First-principles data

[DFT (PBEsol)] Hg₅SSe₃Te (Imm2): formation energy = -0.2 eV per atom
[SevenNet-l3i5 (machine-learned potential)] tantalum zirconium titanium oxide TaZrTi₂O₈ (P422): formation energy = -2.9 eV per atom
[DFT (r2SCAN)] SnTi₄ON₂ (P6̄m2): formation energy = -1.7 eV per atom
[r²SCAN+rVV10] BaPtCl6 (R-3m): formation energy = -1.6 eV per atom; vs measured: BaPtCl6 (phase not stated): formation enthalpy -284.9 kcal/mol, or -1.544 eV/atom (298 K)